{"formula": "TaSe₃", "sg": "P2₁/m", "xc": "DFT-r2SCAN", "transmittance of daylight through a film 10 nm thick [%]": 58, "plasmonic quality −ε1/ε2 at 633 nm": 0.00, "reflectance at 633 nm [%]": 41, "contrast of the reflectance between polarisations at 633 nm [points]": 40}